Within r²SCAN, Nb6RhSb (Pm-3) is found to have an average QTAIM charge of Nb of 0.47 e, an average QTAIM charge of Rh of -1.61 e and an average QTAIM charge of Sb of -1.21 e.
α-calcium was studied in B3LYP, where its ΘD equals 236 K. As measured, Ca (Fm-3m) has a Debye temperature of 230 K (fcc).
Bi2AlCrO6 (#146) was studied in r2SCAN+U shifted to the HSE06 gap, where its refractive index at 589 nm (E ⊥ c) equals 2.45 and its n (E ∥ c, λ = 589 nm) equals 2.40.
Sc2AlIn3Se6 (Cm) was studied in HSE06 (remark: doubtful: the cells may differ in a second way, such as a distortion that only some of them made, so their differences needn't come from the stated change), where its mean atomic volume equals 26 A^3/atom.
Within r2SCAN+U shifted to the HSE06 gap, Sr2CoZrO6 (#225) is found to have a refractive index in the long-wavelength limit of 2.35, an electronic contribution to the dielectric constant of 5.52, a n(589 nm) of 2.54, a direct absorption onset at α = 1 μm⁻¹ of 2.79 eV, a computed absorption edge offset above Eg of 0.43 eV and a direct absorption onset at α = 10 μm⁻¹ of 3.09 eV.
Within r²SCAN, BiMg2VO6 (Pnma) is found to have an electron band mass of 2.60 m₀.
Within r²SCAN, BaHOI (#186) (under an applied pressure of 1.5 GPa) is found to have an a of 4.460 angstrom, a c-axis lattice parameter of 11.76 angstrom, a theoretical density of 4.613 g/cc, an average nearest-neighbor distance of 1.943 angstrom and a mean bond length between the Ba site and its 3 nearest neighbours of 2.653 angstrom.
Cs2LiCu5Se6 (#134) was studied in r2SCAN, for the best-conducting or the mean polarisation, where its energy ħω_pl of the lowest plasma resonance (highest-conductivity or mean polarisation) equals 1.95 eV.
Within r2SCAN with HSE06 band edges, a Ba antisite on the Y site in Ba2Y2O5 (#12) (remark: further charges may be stable) is found to have a photoluminescence linewidth at 300 K for recombination of a conduction-band electron with the defect in charge state 0 of 0.62 eV.
Within r2SCAN+rVV10 shifted to the HSE06 gap, Li2CaGeBr6 (#15) is found to have a direct absorption onset at α = 1 μm⁻¹ of 4.53 eV, a computed absorption edge offset above Eg of 0.09 eV, a direct absorption onset at α = 10 μm⁻¹ of 4.64 eV, a coefficient of direct absorption for 589 nm light of 0.00 per μm and an ideal solar cell efficiency η (thickness L = 0.5 μm, direct absorption) of 0.0 %.
Within PBEsol + spin-orbit coupling, Ag3Sn (#44) is found to have a λe-ph of 0.33, a relative contribution of the three lowest phonon branches to λ of 43 %, a superconducting transition temperature of 0.00 K, a superconducting critical temperature Tc (anisotropic calculation) of 0.00 K, a renormalized Sommerfeld coefficient γ0(1 + λep) of 3.4 mJ/(K² mol of formula units) and a DOS at EF summed over both spin channels of 0.27 per eV per atom. As measured, Ag3Sn (Pmmn) has a superconducting temperature of 1.36 K.
Within r²SCAN, Ta5GaSi2 (#69) is found to have a near-Fermi-level density of states (DOS, window half-width ≈ 0.4 eV) of 0.254 states/eV per atom.
PdNiSi2 (#31) was studied in r²SCAN, where its E_f equals -0.4 eV/atom.
Rb2MnF6 (Fm-3m) was studied in r2SCAN+U, where its spin splitting between the valence band edges equals 0.26 eV and its opposite-spin conduction band edge above the CBM equals 0.69 eV.
cubic SrF2(110) grown on tetragonal Cu2CdSnS4(001) was studied in r2SCAN+rVV10, where its work per unit area to separate the interface into two free surfaces equals 0.324 J m-2, its shortest interfacial contact distance equals 2.12 angstrom and its interfacial dipole equals -0.772 eV.
YAu2In (#194) was studied in r²SCAN, where its average atomic basin volume of yttrium from Bader analysis equals 15.5 Å³, its average atomic basin volume of gold from Bader analysis equals 25.1 Å³ and its average atomic basin volume of indium from Bader analysis equals 21.1 Å³.
Within r2SCAN+rVV10, K2Cu2PdCl6 (#12) is found to have a convex hull distance ΔE_hull of 33 meV/atom, a cohesive energy of the solid of 3.30 eV/atom and a theoretical density of 3.36 g/cc.
Within HLE17, SrCuO2 (#65) is found to have a near-Fermi-level density of states (DOS, window half-width ≈ 0.2 eV) of 0.444 states/eV per atom.
Within r2SCAN+rVV10, C15H12CdN4O4 (#2) is found to have a Cd 4d orbital occupancy per atom of 10, an occupied Cd 4d band center relative to the valence band maximum of -6.07 eV, a C 2p orbital occupancy per atom of 2.7, an occupied C 2p band center relative to the valence band maximum of -4.86 eV, an O 2p orbital occupancy per atom of 4.8 and an occupied O 2p band center relative to the valence band maximum of -2.73 eV.
Be3Hf on amorphous ZrO2 was studied in r2SCAN with HSE06 band edges (remark: a learned potential made the glass; doubtful), where its p-type barrier height equals 4.24 eV.
Within r2SCAN+rVV10, amorphous (ZrO2)0.75(Nb2O5)0.25 (remark: a learned potential made the glass) is found to have a phonon heat capacity Cv(500 K) in the harmonic approximation of 0.558 J/g·K and a phonon heat capacity Cv(600 K) in the harmonic approximation of 0.577 J/g·K.
SnF4 (I4/mmm) (at 600 K) was studied in r2SCAN+rVV10, where its κph ∥ a equals 3.8 W/(m K) and its phonon thermal conductivity along b equals 3.8 W/(m K).
RbTl2InCl4 (#10) was studied in r2SCAN+rVV10, where its Tl–Cl nearest-neighbor distance equals 3.18 angstrom, its In–Cl nearest-neighbor distance equals 3.19 angstrom and its Rb–Cl nearest-neighbor distance equals 3.21 angstrom.
Ba2TaAs3 (#64) was studied in r2SCAN+rVV10, where its occupied As 4p band center relative to the valence band maximum equals -2.01 eV.